Computed values

formula; symmetry; functional; formation energy [eV per atom]
AlInGa4SeS5; Cm; PET-MAD-S 1.6+D3(BJ) (machine-learned potential); -0.82
Ta11Pd20Hg8; Cm; r²SCAN+rVV10; -0.34
V3PdCu; I4mm; MS-B86bl; -0.14
CuGa4Al; I4/mcm; r2SCAN; 0.00